Formula	Space group	Case	Theory	Remark	ΔHf (EF = E_VBM + Eg/2) [eV]
O3-NaRhO2	R-3m	Cl on O's site, in the growth that favours it most	r2SCAN with HSE06 band edges	further charges may be stable	3.31
FeAl3 (iron trialuminide)	P42/mnm, tetragonal	Ga_Al, 4c position, (x, y, z) = (0, 0.5, 0), growth chemical potentials minimizing the defect's E_form	r2SCAN with HSE06 band edges	Its formation energy is below zero at every Fermi level, so either the crystal takes up this defect in bulk, or a competing phase that would limit it isn't listed	-0.11
Mg2GaSbN4	Pmn21, orthorhombic	C_N, 4b lattice site, (x, y, z) = (0.25, 0.18, 0.61), host decomposition phases as chemical reservoirs	r2SCAN with HSE06 band edges	-	4.85
Al4(P2S6)3	C2	Se on S's site, site 4c at 0.08 0.18 0.23, in the growth that favours it most	r2SCAN+rVV10 with HSE06 band edges	further charges may be stable	0.02